Within PET-OMat-S+D3(BJ) (machine-learned potential), fcc Ar [Fm-3m] is found to have a unit-cell volume of 156.6 Å³ and a number of atoms in the cell of 4.
Within r2SCAN, Co1 Cu3 Ti4 [I4mm] is found to have a unit-cell volume of 221.4 Å³ and a number of formula units Z of 2.